First-principles data

Compound & Symmetry & System & Method & Remark & Result \\
\hline
amorphous Al–Si–O (27.3 at.% Al, 10.6 at.% Si and 62.1 at.% O) & - & - & r2SCAN+rVV10 & a learned potential made the glass & harmonic heat capacity at 100 K 0.232 kJ/(kg K); harmonic heat capacity at 150 K 0.400 kJ/(kg K); harmonic heat capacity at 200 K 0.548 kJ/(kg K); harmonic heat capacity at 250 K 0.671 kJ/(kg K); harmonic heat capacity at room temperature 0.770 kJ/(kg K); harmonic heat capacity at 400 K 0.912 kJ/(kg K) \\
Al2In2P3As & P-4m2 & +1.5% uniaxial strain along [110] & GFN1-xTB (tight binding) & - & lowest optical-branch frequency at the BZ center (negative for an imaginary mode) 31.42 1/cm \\